DFT results

| Formula | Symmetry | Method | ΔE_f [eV/atom] |
|---|---|---|---|
| calcium scandium oxide (CaSc2O4) | Fd-3m, no. 227 | MS0 | -3.63 |
| Nb-In compound Nb2In | Cmcm, no. 63 | MACE-MPA-0 (machine-learned potential) | 0.04 |
| Ba5SrTe2O12 | I41/a, no. 88 | r²SCAN+rVV10 | -2.59 |
| YScCSe | P-3m1 | r²SCAN | -1.36 |